- IrTaCa (P4/nmm, tetragonal): GGA-PBEsol volume of the unit cell 137.8 Å³, number of formula units Z 2
- Nb4C3N (Pm-3m, cubic): GGA-PBEsol unit-cell volume (Z = 1) 87.11 Å³
- Pb5Se4Te (R3m, rhombohedral): r²SCAN+rVV10 cell volume (hexagonal axes) 1143 Å³, number of formula units Z 3, volume per atom 38.11 Å³
- tetraiodosilane (Pa-3, cubic): MACE-MPA-0 (a learned potential that was trained on PBE), at its own relaxed structure and not DFT's volume of the unit cell (40 atoms) 2186 Å³
- SnZrSr2S6 (P-3m1, trigonal): GGA-PBEsol volume of the unit cell (Z = 1) 238.4 Å³
- Sb4As2SeS2 (C2/m, monoclinic): GGA-PBEsol unit cell volume 461.7 Å³, number of formula units Z 2
- Ir3RhNi2 (C2/c, monoclinic): r²SCAN cell volume (Z = 4) 312.0 Å³, volume per atom 13.00 Å³
- Ba3Er2P4S16 (Pbcn): r²SCAN+D4 volume of the conventional unit cell (Z = 4) 2464 Å³